Simulation summary

Q: What does r2SCAN with HSE06 band edges give for N replacing O in monoclinic Dy2O3 (C2/m) (Wyckoff position 2a (0, 0, 0)) (remark: further charges may be stable)?
A: The number of unpaired electrons (q = +3) is 0.00, the number of unpaired electrons (q = 0) is 1 and the number of unpaired electrons (q = -1) is 0.00.

Q: What does r2SCAN with HSE06 band edges give for Co replacing Zr in triclinic Zr2ON2 (P1) (Wyckoff position 1a (0.53, 0.27, 0.33))?
A: The number of unpaired electrons (q = +2) is 3, the number of unpaired electrons (q = +1) is 2, the number of unpaired electrons (q = -1) is 4, the number of unpaired electrons (q = -2) is 3 and the number of unpaired electrons (q = -3) is 2.

Task: estimate the r2SCAN with HSE06 band edges result for a vacant N site in monoclinic GaAl3N4 (Pm) (Wyckoff position 1a (0.88, 0, 0.34)) (remark: further charges may be stable).
Answer: number of unpaired electrons (q = +3) 0.00, number of unpaired electrons (q = +2) 1, number of unpaired electrons (q = +1) 0.00, number of unpaired electrons (q = 0) 1 and number of unpaired electrons (q = -1) 0.00

Q: What does r2SCAN with HSE06 band edges give for Cl on O's site in Mg2GeO4 (Imma) (site 8i at 0.22 0.25 0.0) (remark: further charges may be stable)?
A: The number of unpaired electrons (q = +1) is 0.00 and the number of unpaired electrons (q = 0) is 1.

Task: estimate the r2SCAN with HSE06 band edges result for Cl replacing O in tetragonal scheelite BiVO4 (remark: further charges may be stable).
Answer: number of unpaired electrons (q = +1) 0.00 and number of unpaired electrons (q = 0) 1

Q: What does r2SCAN+rVV10 with HSE06 band edges give for Se vacancy in CsAsSe2 (Pbca) (site 8c at 0.14 0.03 0.42) (remark: further charges may be stable)?
A: The number of unpaired electrons (q = +1) is 1 and the number of unpaired electrons (q = 0) is 0.00.

Q: What does r2SCAN with HSE06 band edges give for a vacant Nb site in orthorhombic LaMg2NbN4 (Pmn2_1) (remark: further charges may be stable)?
A: The number of unpaired electrons (q = +3) is 0.00, the number of unpaired electrons (q = +1) is 0.00, the number of unpaired electrons (q = -1) is 2 and the number of unpaired electrons (q = -5) is 0.00.

Task: estimate the r2SCAN with HSE06 band edges result for Li replacing Cd in monoclinic Cd3(AsO4)2 (P2_1/c) (on the 4e position, fractional coordinates 0.36, 0.69, 0.63) (remark: further charges may be stable).
Answer: number of unpaired electrons (q = 0) 1 and number of unpaired electrons (q = -1) 0.00

Task: estimate the r2SCAN with HSE06 band edges result for antisite Ca on the La sublattice in monoclinic Ca4LaO(BO3)3 (Cm) (remark: further charges may be stable).
Answer: number of unpaired electrons (q = 0) 1 and number of unpaired electrons (q = -1) 0.00

Q: What does r2SCAN with HSE06 band edges give for antisite Y on the Ga sublattice in monoclinic Sr6Y2Ga4O15 (C2) (4c (0.01, 0.51, 0.23))?
A: The number of unpaired electrons (q = +2) is 0.00, the number of unpaired electrons (q = +1) is 1, the number of unpaired electrons (q = 0) is 0.00 and the number of unpaired electrons (q = -2) is 0.00.

Task: estimate the r2SCAN with HSE06 band edges result for N replacing O in monoclinic Hg2(AsO4)F (C2/c) (8f site, fractional coordinates 0.2, 0.34, 0.68).
Answer: number of unpaired electrons (q = 0) 1 and number of unpaired electrons (q = -1) 0.00

Q: What does r2SCAN with HSE06 band edges give for Li on Ca's site in CaBi2Ta2O9 (Cmc21)?
A: The number of unpaired electrons (q = +1) is 0.00, the number of unpaired electrons (q = 0) is 1 and the number of unpaired electrons (q = -1) is 0.00.

Q: What does r2SCAN with HSE06 band edges give for a vacant Na site in NASICON NaSn2(PO4)3 (R-3c)?
A: The number of unpaired electrons (q = 0) is 1 and the number of unpaired electrons (q = -1) is 0.00.

Task: estimate the r2SCAN with HSE06 band edges result for vanadium replacing Mg in monoclinic Mg2NbN3 (C2/c) (remark: further charges may be stable).
Answer: number of unpaired electrons (q = +3) 0.00, number of unpaired electrons (q = +2) 1, number of unpaired electrons (q = +1) 2 and number of unpaired electrons (q = -1) 0.00

Task: estimate the r2SCAN with HSE06 band edges result for a S interstitial in cubic Na3AsS3 (P2_13) (remark: further charges may be stable).
Answer: number of unpaired electrons (q = +2) 0.00, number of unpaired electrons (q = +1) 1, number of unpaired electrons (q = 0) 0.00 and number of unpaired electrons (q = -2) 0.00

Q: What does r2SCAN with HSE06 band edges give for Zr replacing Lu in rhombohedral Ba3Lu4O9 (R32) (6c (0, 0, 0.28)) (remark: The perfect crystal gains by a distortion that a defect or a carrier set off in another calculation, so it is probably unstable at 0 K, and these numbers are for the undistorted form)?
A: The number of unpaired electrons (q = +1) is 0.00 and the number of unpaired electrons (q = 0) is 1.